First-principles data

r²SCAN+rVV10 predicts that I4/mcm Zr2Ni(101) on Pm-3m K3OI(100) has a shortest film–substrate distance of 1.94 Å and an interface dipole Δ of 2.93 eV.
r²SCAN+rVV10 gives Rb$_3$IrO$_2$ (space group Pnnm, No. 58) a hole effective mass along b of 43 m_e.
PET-OMAD-S (machine-learned potential) gives V3Cu (space group Pm-3m) a Voigt–Reuss–Hill shear modulus of 21.74 GPa, a VRH Young's modulus of 62.72 GPa, a C$_{11}$ of 184.0 GPa, a C$_{12}$ of 182.1 GPa, a C$_{44}$ of 67.83 GPa and a Voigt-Reuss-Hill Poisson ratio ν$_{VRH}$ of 0.443.
r2SCAN predicts that Sr$_5$Ga$_2$Bi (space group I4/mcm, No. 140) has a number of electrons outside the atoms per formula unit of 0.13.
r²SCAN with independent particles and G0W0's gap, where absorption reaches 1 per μm predicts that Ga4GeSb2Se (space group I-4) has a photon energy at which the absorption coefficient reaches 1 μm⁻¹ of 0.90 eV.
PET-MAD-S 1.6 (machine-learned potential) predicts that BaMg$_2$AgGa (space group I4mm, No. 107) has a bulk modulus B$_0$ of 41 GPa.
r²SCAN+rVV10 gives La$_2$SiO$_5$(100) grown on SrZnF$_4$(112) a W$_{sep}$ of 1.30 J m-2, a shortest film–substrate distance of 2.41 Å and an interface dipole Δ of -0.665 eV.
HSE06 + spin-orbit coupling predicts that n-type conduction in Ba$_2$TaN$_3$ (space group C2/c, No. 15) has a maximum S²σ/τ at 300 K of 5.8 ×10¹⁰ W/(m K² s), a maximum S²σ/τ at 600 K of 13 ×10¹⁰ W/(m K² s) and a maximum S²σ/τ at 900 K of 24 ×10¹⁰ W/(m K² s).
r²SCAN + spin-orbit coupling predicts that CrFeAl$_4$ (space group P4/mmm, No. 123) has a magneto-crystalline anisotropy energy density K$_{MCA}$ of 0.19 MJ/m³ and an E$_{MAE}$ of 0.047 meV per magnetic atom.
r²SCAN+rVV10 gives KNa$_2$ScBr$_6$ (space group R3, No. 146) a theoretical E$_{gap}$ of 3.81 eV.
HSE06 predicts that Ra$_3$Ba$_4$O$_2$(O$_2$)$_5$ (space group I4/mmm, No. 139) has a theoretical lowest direct bandgap of 3.29 eV, a theoretical band gap with SOC of 2.51 eV, a mass per unit volume of 6.78 g/cm3 and an energy relative to competing phases of 31 meV atom⁻¹.
r2SCAN gives the chalcopyrite CdSnP$_2$ (103) surface (space group I$\bar{4}$2d, No. 122) a surface energy γ of 0.73 J m-2.
HISS predicts that Ba$_2$Li$_6$In (space group P$\bar{3}$m1, No. 164) has a volume per atom of 29.5 Å³ per atom.
r2SCAN predicts that Mg$_7$In$_5$ (space group P4/mmm, No. 123) has a bulk modulus B$_0$ of 46 GPa.
HSE06 + spin-orbit coupling predicts that holes in LiGaSi (space group F-43m) has a thermopower S with 1e+18 carriers/cm³ at 900 K of 164 uV/K, a thermopower S with 1e+19 carriers/cm³ at 900 K of 353 uV/K, a thermopower S with 1e+20 carriers/cm³ at 900 K of 224 uV/K and a thermopower S with 1e+21 carriers/cm³ at 900 K of 72 uV/K.
HSE06 predicts that CsTlBa2Br6 (space group R3) has a theoretical E$_{gap}$ of 5.32 eV.
r2SCAN predicts that Ba$_2$Ag$_3$Zn$_4$In (space group P$\bar{4}$m2, No. 115) has an In 5s electron count per atom (filled states) of 1.6, an occupied In 5s band center relative to the Fermi level of -5.37 eV, an In 5p electron count per atom (filled states) of 3.2 and an occupied In 5p band center relative to the Fermi level of -2.20 eV.
r2SCAN predicts that Co$_{11}$AuGa$_{24}$ (space group I4/mmm, No. 139) (remark: the magnetic order is undecided) has a site magnetic moment (max.) of 0.37 Bohr magnetons, a saturation magnetisation μ_0M_s of 0.01 T and an absolute DOS spin polarization at E$_F$ of 4 %.
r2SCAN predicts that Bi$_4$ZnO$_9$ (space group P2/c, No. 13) has a C$_{11}$ of 132 GPa, a C$_{12}$ of 63.6 GPa, a C$_{13}$ of 68.1 GPa, a C$_{22}$ of 142 GPa, a C$_{23}$ of 66.9 GPa and a C$_{33}$ of 142 GPa.
r2SCAN gives LaCu4Sb3 (space group P4/mmm) a real part of the dielectric function at 633 nm of 4.0 and an imaginary dielectric function ε$_2$(633 nm) of 23.
r2SCAN predicts that Hf5N4 (space group I4/m) has a hyperbolic bandwidth of 0.00 eV and a mean interband ε″ (800–2500 nm) of 39.
HSE06 gives K$_2$CaHgBr$_6$ (space group R3, No. 146) a theoretical E$_{gap}$ of 3.26 eV.
r2SCAN gives Ta2Co3Ga (space group P63/mmc) a (ρλ)_max (worst transport axis) of 22.9 ×10⁻¹⁶ Ω m² and a degree of spin polarization of the current of 46 %.
r²SCAN with HSE06 band edges predicts that a vacancy on the Al sublattice in AlN (space group P4$_2$/mnm, No. 136) (at the defect's most favorable μ limit) has a midgap formation energy of 6.69 eV.